Calculated properties

1. Zn3TeO6 [R-3]: PBE density 5.92 g/cm³, signed distance to the hull of all other phases (positive above) 23 meV/atom, cohesive energy per atom 3.67 eV atom⁻¹
2. PdH [P63mc]: r2SCAN with the coupling to phonons Sommerfeld constant γ from r2SCAN 1.70 mJ/(mol K²)